Simulation summary

Formula  Space group  Case  Theory  Calculated smallest direct gap [eV]
Mg5CaSe6  C2/m, monoclinic  +1% biaxial strain in the (100) plane, other dimensions held  PBE0  3.871